formula, symmetry, functional, result
β-Ti3Au, Pm-3n, r2SCAN+SOC, volume of the conventional unit cell (Z = 2) 130.8 Å³; volume per atom 16.36 Å³
Ga2Al2As3Sb, P3m1, rSCAN, cell volume V 194.5 Å³; number of formula units Z 1; volume per atom 24.31 Å³
Cl8 Fe2 Pt1, C2/m, r2SCAN+U+rVV10, cell volume 578.6 Å³; number of atoms in the cell 22; volume per atom 26.30 Å³
Al2 H2 O6 Si1, Pnma, B3LYP, volume of the unit cell 364.8 Å³; number of atoms in the cell 44
scandium oxide fluoride (ScOF), Pca21, r²SCAN, unit-cell volume 134.4 Å³; number of atoms in the cell 12
Ag5 Pd1 Sc6, Cmmm, r²SCAN, unit cell volume 469.4 Å³; number of atoms in the cell 24; volume per atom 19.56 Å³
Ca3 Mg1 O12 Ti4, Pm, MACE-MPA-0 (machine-learned potential), volume of the unit cell 226.0 Å³; number of atoms in the cell 20
Ge1 Lu2 Se1, R-3m, PET-OMat-S (machine-learned potential), "volume of the conventional unit cell (hexagonal axes, 12 atoms) 282.9 Å³"
As1 Ga1 In1 N1, P3m1, PBEsol, unit-cell volume 151.3 Å³; number of atoms in the cell 8
Cl8 O2 Si3, Pnma, r2SCAN+rVV10, volume of the unit cell (52 atoms) 1302 Å³
BaNi2Zn9, I41/amd, r²SCAN, unit cell volume 757.9 Å³; number of formula units Z 4
Fe2 O4 Yb1, R-3m, PBE+U, unit cell volume (hexagonal axes) 268.6 Å³; number of formula units Z 3; volume per atom 12.79 Å³
YAlGeO5, Pbam, r²SCAN, unit cell volume 338.6 Å³; number of atoms in the cell 32
Cd3 Mg1 Te4, Cm, HSE06, unit cell volume 559.5 Å³; number of formula units Z 2
Cr1 Ni2 Pd1, P4/mmm, BEEF-vdW, conventional cell volume 50.89 Å³; number of formula units Z 1
Fe1 Ge1 Ru1 Ti1, F-43m, r²SCAN, cell volume V (16 atoms) 206.1 Å³; volume per atom 12.88 Å³